Q: What does r2SCAN+rVV10 with HSE06 band edges give for the Pd(100)/ThOS(001) contact (remark: this method failed a lab check: a barrier's change between two metals on one substrate)?
A: The n-type barrier height is -0.0110 eV and the p-type barrier height is 1.86 eV.

Q: What does r2SCAN+rVV10 with HSE06 band edges give for the ScAl3(111)/BaF2(111) contact (remark: this method failed a lab check: a barrier's change between two metals on one substrate)?
A: The n-type barrier height is 2.26 eV and the p-type barrier height is 6.57 eV.

Q: What does r2SCAN+rVV10 with HSE06 band edges give for the TiSi2(021) [Cmcm]/CaPtO3(110) contact (remark: this method failed a lab check: a barrier's change between two metals on one substrate)?
A: The n-type barrier height is 2.15 eV and the p-type barrier height is 0.955 eV.

Q: What does r2SCAN with HSE06 band edges give for Hf deposited on GaSb(100) (remark: this method failed a lab check: a barrier's change between two contacts on one III–V crystal; this method failed a lab check: a barrier's change between two nitrides or other such compounds on Si or Ge)?
A: The n-type barrier height is 0.31 eV and the p-type barrier height is 0.23 eV.

Task: estimate the r2SCAN+rVV10 with HSE06 band edges result for Sn(100) on MgO(001) (rock salt structure).
Answer: n-type barrier height 3.49 eV

Task: estimate the r2SCAN with hybrid band edges result for amorphous Sn0.8Ta0.2O2.1 deposited on GaN (remark: a learned potential made the glass; this method failed a lab check: barrier for electrons).
Answer: conduction band offset ΔEc (positive if lower in GaN) -0.518 eV

Q: What does r2SCAN with hybrid band edges give for amorphous Be0.9Lu0.1O0.64N0.27 deposited on GaN (remark: a learned potential made the glass; this method failed a lab check: barrier for electrons)?
A: The conduction band offset ΔEc (positive if lower in GaN) is 2.128 eV.

Task: estimate the r2SCAN+rVV10 with HSE06 band edges result for K(110) on top of Sr-terminated SrHfO3(101).
Answer: n-type barrier height 1.80 eV

Task: estimate the r2SCAN with HSE06 band edges result for Ni deposited on Ge(100).
Answer: n-type barrier height 0.581 eV and p-type barrier height 0.0718 eV
As measured, Ni on Ge has a Schottky barrier for electrons of 0.49 eV (300 K, n-type; average where reported values spread).

Q: What does r2SCAN+rVV10 with HSE06 band edges give for the Ti(0001)/Gd3NbO7(100) contact (remark: this method failed a lab check: a barrier's change between two metals on one substrate; 4f levels left out)?
A: The n-type barrier height is 0.28 eV and the p-type barrier height is 3.98 eV.

Q: What does r2SCAN with hybrid band edges give for amorphous In0.8Ga0.2O1.5 deposited on InP (remark: a learned potential made the glass; this method failed its lab check)?
A: The conduction band offset ΔEc (positive if lower in InP) is -1.061 eV and the valence band offset ΔEv (positive if lower in In0.8Ga0.2O1.5) is 2.53 eV.

Q: What does r2SCAN+rVV10 with HSE06 band edges give for the HfH2(101)/CaGe2O5(100) contact (remark: this method failed a lab check: a barrier's change between two metals on one substrate)?
A: The n-type barrier height is 0.51 eV and the p-type barrier height is 4.16 eV.

Q: What does r2SCAN+rVV10 with HSE06 band edges give for Ir(111) on top of HfGeO4(001)?
A: The n-type barrier height is 2.63 eV.

Task: estimate the r2SCAN+rVV10 with HSE06 band edges result for the Y2C3(100)/BaCu2O2(001) contact (remark: this method failed a lab check: a barrier's change between two metals on one substrate).
Answer: n-type barrier height 0.20 eV and p-type barrier height 2.38 eV

Task: estimate the r2SCAN+rVV10 with HSE06 band edges result for Fm-3m TiN(100) on Amm2 KNbO3(010) (remark: this method failed a lab check: a barrier's change between two metals on one substrate).
Answer: n-type barrier height -0.231 eV and p-type barrier height 3.52 eV

Q: What does r2SCAN with HSE06 band edges give for YRh deposited on GaN(000-1) (remark: this method failed its lab check)?
A: The n-type barrier height is 1.28 eV and the p-type barrier height is 1.87 eV.

Q: What does r2SCAN+rVV10 with HSE06 band edges give for Cmcm VB(010) on P42/mnm GeO2(110) (remark: this method failed a lab check: a barrier's change between two metals on one substrate)?
A: The n-type barrier height is 0.230 eV and the p-type barrier height is 3.52 eV.

Task: estimate the r2SCAN with hybrid band edges result for amorphous La0.8B0.2O1.5 deposited on 4H-SiC (remark: a learned potential made the glass; this method failed a lab check: barrier for electrons).
Answer: conduction band offset ΔEc (positive if lower in 4H-SiC) 0.566 eV

Task: estimate the HSE06 result for type-A CoSi2(111)/Si(111) contact with Pt dopant on the interfacial Co site (1.95×10¹⁴ atoms/cm²) (remark: another sort of site lies lower; an idealized interface; the same calculation in r2SCAN failed its lab check).
Answer: electron Schottky barrier height 0.33 eV and hole Schottky barrier height 0.83 eV

Task: estimate the r2SCAN+rVV10 with HSE06 band edges result for the HfGe2(021)/Th3Sb4(110) contact (remark: this method failed a lab check: a barrier's change between two metals on one substrate).
Answer: n-type barrier height -0.13 eV and p-type barrier height 0.27 eV

Task: estimate the r2SCAN with HSE06 band edges result for TiAl deposited on InGaP2(001) (remark: this method failed a lab check: a barrier's change between two contacts on one III–V crystal; this method failed a lab check: a barrier's change between two nitrides or other such compounds on Si or Ge).
Answer: n-type barrier height 0.682 eV and p-type barrier height 1.05 eV

Task: estimate the r2SCAN+rVV10 with HSE06 band edges result for the Ni3Si(111)/Ge2Sb2Te5(0001) contact (remark: this method failed a lab check: a barrier's change between two metals on one substrate).
Answer: n-type barrier height -0.00266 eV and p-type barrier height 0.335 eV

Task: estimate the r2SCAN with HSE06 band edges result for TiSi deposited on Si(100), with Mg segregated at the interface (remark: this method failed its lab check).
Answer: n-type barrier height 0.40 eV and p-type barrier height 0.72 eV

Q: What does r2SCAN+rVV10 with HSE06 band edges give for the SrPd5(10-10)/RbBr(100) contact (remark: this method failed a lab check: a barrier's change between two metals on one substrate)?
A: The n-type barrier height is 2.36 eV and the p-type barrier height is 3.00 eV.

Task: estimate the r2SCAN+rVV10 with HSE06 band edges result for Fd-3m LiZn(111) on P4/nmm WO3(001) (remark: this method failed a lab check: a barrier's change between two metals on one substrate).
Answer: n-type barrier height -0.81 eV and p-type barrier height 2.48 eV

Task: estimate the r2SCAN+rVV10 with HSE06 band edges result for the CoPt(001)/Si3Ge(110) [diamond structure (100)] contact (remark: this method failed a lab check: a barrier's change between two metals on one substrate).
Answer: n-type barrier height 0.22 eV and p-type barrier height 0.60 eV

Task: estimate the r2SCAN+rVV10 with HSE06 band edges result for Tl(0001) on top of Y2Si2O7(110).
Answer: n-type barrier height 2.19 eV

Task: estimate the r2SCAN+rVV10 with HSE06 band edges result for the Ni3N(0001)/CsCl(110) contact (remark: this method failed a lab check: a barrier's change between two metals on one substrate).
Answer: n-type barrier height 2.23 eV and p-type barrier height 4.36 eV

Task: estimate the r2SCAN with HSE06 band edges result for Na on InP(110) (remark: this method failed a lab check: a barrier's change between two contacts on one III–V crystal; this method failed a lab check: a barrier's change between two nitrides or other such compounds on Si or Ge).
Answer: n-type barrier height -0.04 eV and p-type barrier height 1.38 eV

Task: estimate the r2SCAN with HSE06 band edges result for YS deposited on O-terminated diamond(100) (remark: this method failed its lab check).
Answer: n-type barrier height 4.70 eV and p-type barrier height 0.59 eV

Q: What does r2SCAN+rVV10 with HSE06 band edges give for the Pb(100)/CaO(100) contact (remark: this method failed a lab check: a barrier's change between two metals on one substrate)?
A: The n-type barrier height is 2.32 eV and the p-type barrier height is 2.99 eV.

Task: estimate the r2SCAN with HSE06 band edges result for YCu5 deposited on AlGaN2(000-1) (remark: this method failed its lab check).
Answer: n-type barrier height 1.72 eV and p-type barrier height 2.46 eV